First-principles data

Sr2Mg3Ga (R-3m)
functional: DFT (r2SCAN)
mean Bader charge (Sr): 1.19 e
mean Bader charge (Mg): -0.08 e
mean Bader charge (Ga): -2.14 e